formula	space group	theory	result
Ti6IrCu	I4/mmm, #139	DFT-PBEsol	unit-cell volume (Z = 2) 244.9 Å³; volume per atom 15.31 Å³
CsLiTeCl6	P312, #149	BLYP+D3(BJ)	unit cell volume (9 atoms) 291.3 Å³; volume per atom 32.37 Å³
SrSnSiO5	C2/c	hybrid DFT (HSE06)	unit cell volume (Z = 4) 414.1 Å³
InBPSb	Pmm2, #25	MACE-MPA-0 (machine-learned potential)	cell volume (4 atoms) 85.32 Å³
gallium orthovanadate	P-1, #2	r²SCAN+U	cell volume V 116.9 Å³; number of formula units Z 2; volume per atom 9.740 Å³
Si(TeO3)2	P21/c, #14	DFT-PBE	unit cell volume (Z = 2) 263.0 Å³
LuAgS2	I41md, #109	r²SCAN+rVV10	volume of the conventional unit cell (Z = 4) 330.7 Å³
PbGe3Sn2S2Se4	Amm2	SevenNet-0 (machine-learned potential)	conventional cell volume (24 atoms) 623.9 Å³
CdI2-type MgI2	P-3m1	PBE+rVV10L	unit-cell volume (Z = 1) 105.0 Å³
K2NiF4-type rubidium tetrafluorozincate	-	DFT-PBEsol	unit cell volume 232.7 Å³; number of formula units Z 2; volume per atom 16.62 Å³
VWRhPt	Pmmm, #47	PET-OMat-S (machine-learned potential)	volume of the unit cell 58.31 Å³; number of atoms in the cell 4; volume per atom 14.58 Å³
W3GeSi5	Cm, #8	PET-OMat-S (machine-learned potential)	unit cell volume (18 atoms) 251.2 Å³
Ti3Rh	Pm-3n, #223	DFT (r2SCAN)	unit cell volume (8 atoms) 125.8 Å³
NaSrPd4Si4	P4mm, #99	DFT (r2SCAN)	volume of the unit cell 178.2 Å³; number of formula units Z 1; volume per atom 17.82 Å³
RaMnO2	P21/c	r²SCAN+U	unit cell volume 283.5 Å³; number of atoms in the cell 16
Ba2CaMnSe4	Pnma	DFT (r2SCAN)	unit cell volume (Z = 4) 952.0 Å³; volume per atom 29.75 Å³